formula	space group	theory	remark	result
Ga/CdZnTe₂(001) Schottky contact	-	r2SCAN with HSE06 band edges	this method failed a lab check: a barrier's change between two contacts on one III–V crystal; this method failed a lab check: a barrier's change between two nitrides or other such compounds on Si or Ge	φBn 0.52 eV; φBp 0.96 eV
Mn₃O₅B	P2/m	r2SCAN+U	-	magnetic moment per atom 0.00 Bohr magnetons per atom